First-principles data

| Crystal | Space group | System | Theory | Remark | Surface formation energy [J/m2] |
|---|---|---|---|---|---|
| (100) orthorhombic tricobalt boride surface | Pnma | film 12.7 angstroms in thickness | hybrid DFT (HSE06) | doubtful: it includes the strain energy of another functional's geometry | 2.05 |
| (211) cubic LiSr4B3N6 surface | Im-3m | - | r2SCAN+rVV10 | may be polar | 1.40 |
| (100) orthorhombic Ca2GeP2 surface | Cmc21 | film 5.7 angstroms in thickness | DFT (r2SCAN) | - | 0.81 |
| (1-21) triclinic TiZn16Ge15As8P24 surface | P1 | - | DFT (r2SCAN) | may be polar | 0.95 |
| (11-20) rhombohedral BaNiGe2 surface | R-3m | film 8.1 angstroms in thickness | HSEsol+SOC | doubtful: it includes the strain energy of another functional's geometry | 0.83 |
| (100) tetragonal YFeB surface | P4/nmm | film 12.3 angstroms in thickness | hybrid DFT (HSE06) | doubtful: it includes the strain energy of another functional's geometry | 1.92 |
| Ga2GeI8 | C2/m | (111) surface | r2SCAN+rVV10 | - | 0.16 |
| (100) orthorhombic lithium gallium selenide surface | Pna21 | - | r2SCAN+rVV10 | - | 0.54 |
| Ba2ZnIn | Fm-3m | (110) surface, 11.6 Å film | AM05 | doubtful: it includes the strain energy of another functional's geometry | 0.61 |
| (01-13) trigonal As5Te4 surface | P-3m1 | - | r2SCAN+rVV10 | - | 0.29 |
| PtAu4 | I4/m | (101) surface, 10.3 Å film | AM05 | doubtful: it includes the strain energy of another functional's geometry | 1.68 |
| (100) orthorhombic ZrPtSi surface | Pnma | outermost layer Zr, subsurface Pt | DFT (r2SCAN) | - | 2.47 |
| Fe5Ge | P-3m1 | (10-10) surface, ending in 2 Fe over FeGe | DFT (r2SCAN) | - | 2.33 |
| DyScS3 | Pnma | (101) surface | DFT (r2SCAN) | - | 0.78 |
| SrSi6N8 | Imm2 | (101) surface | DFT (r2SCAN) | - | 2.26 |
| (010) monoclinic FeIr4Rh3 surface | C2/m | film 6.7 angstroms in thickness | optB88-vdW | doubtful: it includes the strain energy of another functional's geometry | 3.06 |
| (10-2) monoclinic CsI4 surface | P21/c | - | r2SCAN+rVV10 | - | 0.17 |
| (11-20) rhombohedral YPt2Al surface | R-3m | film 8.7 angstroms in thickness | DFT-PBEsol | - | 1.60 |
| purple plague (AuAl2) | Fm-3m | (100) surface plane | DFT-PBEsol | - | 1.58 |